According to r²SCAN, Se on Ga's site in amorphous InGaZnO4 (mean over sites) (remark: the same calculation in HSE06 failed its lab check; a learned potential made the glass) has a (3+/2+) thermodynamic transition level above the valence band edge of 0.35 eV, a (2+/+) thermodynamic transition level above the valence band edge of -0.13 eV, a (+/0) thermodynamic transition level above the valence band edge of 2.34 eV and a (3+/+) thermodynamic transition level above the valence band edge of 0.11 eV.

At the r²SCAN level, ZnRhNiTa (F-43m, no. 216) shows an E_form of -0.38 eV per atom.

According to r²SCAN, Al2Gd (Fd-3m, no. 227) has an interband part of Im ε(ω) at a photon energy of 3 eV of 17 and an interband part of Im ε(ω) at a photon energy of 5 eV of 8.5.

At the HSE level, the PdMn2Hf3 (110) surface (P4/mmm, no. 123) (9.0 Å thick film) shows an average DOS within approximately ±0.2 eV of the Fermi level of 0.445 states/eV per atom and a spin polarisation of the electronic states near the Fermi level of 5.57 %.

At the r²SCAN level, the W2SrO6 (101) surface (Pnma, no. 62) shows an E_surf of 0.99 J/m².

According to HSE, Na2AuGaF6 (C2/m) (-1% biaxial strain in the (100) plane) has an atomic volume of 14.6 Å^3/atom.

According to r²SCAN+rVV10, Pm-3m HoMg(110) on Fd-3m TiW(110) [bcc (110)] has a W_sep of 3.07 J/m², a shortest interfacial contact distance of 2.94 angstrom and an interfacial contact potential of -0.805 eV.

At the r²SCAN level, CuZrSiP (P4/nmm, no. 129) shows a CIELAB lightness L* of 75, a color coordinate a* of -1, a b* of 3 and a colour coordinate C* (CIELAB) of 4.